Simulation summary

Formula, Space group, Functional, Result
TlPu2I6, P-31m, r2SCAN+rVV10 shifted to the HSE06 gap, calculated onset–gap separation (E_onset − E_gap) 0.00 eV; direct absorption onset at α = 10 μm⁻¹ 0.55 eV; absorption coefficient at 589 nm from direct transitions 3.2 per μm
Cs₅In(P₂Se₆)₂, P4₂/m, r2SCAN+rVV10 shifted to the HSE06 gap, calculated onset–gap separation (E_onset − E_gap) 0.64 eV; direct absorption onset at α = 10 μm⁻¹ 3.52 eV; absorption coefficient at 589 nm from direct transitions 0.024 per μm; ideal PCE at 0.5 μm absorber thickness (direct transitions only) 9.2 %
AgPu(PO₄)₂, P1̄, r2SCAN shifted to the HSE06 gap, calculated onset–gap separation (E_onset − E_gap) 0.07 eV; direct absorption onset at α = 10 μm⁻¹ 2.76 eV; absorption coefficient at 589 nm from direct transitions 0.00 per μm; ideal PCE at 0.5 μm absorber thickness (direct transitions only) 14.0 %
Cs2UMo3O12, P2/c, r2SCAN+U shifted to the HSE06 gap, calculated onset–gap separation (E_onset − E_gap) 0.82 eV; direct absorption onset at α = 10 μm⁻¹ 1.92 eV; absorption coefficient at 589 nm from direct transitions 11 per μm; ideal PCE at 0.5 μm absorber thickness (direct transitions only) 14.0 %
SrMg2ReN4, Pmn21, r2SCAN shifted to the HSE06 gap, calculated onset–gap separation (E_onset − E_gap) 0.04 eV; direct absorption onset at α = 10 μm⁻¹ 1.31 eV; absorption coefficient at 589 nm from direct transitions 16 per μm; ideal PCE at 0.5 μm absorber thickness (direct transitions only) 31.2 %
PtVS4, P1, r2SCAN+rVV10 shifted to the HSE06 gap, calculated onset–gap separation (E_onset − E_gap) 0.03 eV; direct absorption onset at α = 10 μm⁻¹ 1.82 eV; absorption coefficient at 589 nm from direct transitions 22 per μm; ideal PCE at 0.5 μm absorber thickness (direct transitions only) 32.0 %
LaLu₃S₆, P2₁/m, r2SCAN shifted to the HSE06 gap, calculated onset–gap separation (E_onset − E_gap) 0.76 eV; direct absorption onset at α = 10 μm⁻¹ 3.73 eV; absorption coefficient at 589 nm from direct transitions 0.035 per μm; ideal PCE at 0.5 μm absorber thickness (direct transitions only) 8.7 %
In2ZrF6, P-3m1, r2SCAN shifted to the HSE06 gap, calculated onset–gap separation (E_onset − E_gap) 1.09 eV; direct absorption onset at α = 10 μm⁻¹ 2.91 eV; absorption coefficient at 589 nm from direct transitions 0.00 per μm; ideal PCE at 0.5 μm absorber thickness (direct transitions only) 4.1 %